First-principles data

## HoRh2Ge2 (I4/mmm)
DFT (r2SCAN) results
ξ_clean (r²SCAN): 1035 nm
λ_L (clean limit, r2SCAN): 56 nm
electron–phonon coupling constant times mean square phonon energy: 164 meV²
α²F-weighted log-average phonon energy from r2SCAN: 15.6 meV